Simulation summary

Ta in Im-3m | DFT (LDA) | cell volume (2 atoms): 34.23 Å³
In4GaPAs4 in I-4m2 | DFT-PBEsol | conventional cell volume (20 atoms): 530.4 Å³
Pt2Nb14N13 in R-3m | DFT (r2SCAN) | conventional cell volume (hexagonal axes, Z = 3): 992.7 Å³
Ca2LaNiSr in No. 123 | r2SCAN+rVV10 | unit-cell volume (5 atoms): 179.6 Å³
KMg4PAs2 in P4/mmm | DFT (r2SCAN) | cell volume V: 197.3 Å³ | number of atoms in the cell: 8
Cd2Pb2Se5Zn in No. 8 | MACE-MPA-0 (machine-learned potential) | conventional cell volume: 635.0 Å³ | number of formula units Z: 2
TaV4Pd in Cmmm | DFT-PBEsol | unit cell volume (12 atoms): 168.5 Å³ | volume per atom: 14.04 Å³
PbS4Te2Zn5 in No. 146 | PBEsol+D3(BJ) | volume of the conventional unit cell (hexagonal axes): 835.6 Å³ | number of atoms in the cell: 36 | volume per atom: 23.21 Å³